{"compound": "Ni5Al6O14", "space_group": "C2/m", "system": "temperature: 300", "method": "Boltzmann equation in r²SCAN", "remark": "without scattering by spins", "isotropic average of the lattice thermal conductivity at room temperature at the r2SCAN level [W/(m·K)]": 15.0, "worst-direction phonon thermal conductivity kph at room temperature (Boltzmann transport, r2SCAN) [W/(m·K)]": 9.66, "ratio of κL in the most conductive direction to that in the least conductive at room temperature (Boltzmann transport, r²SCAN)": 2.26}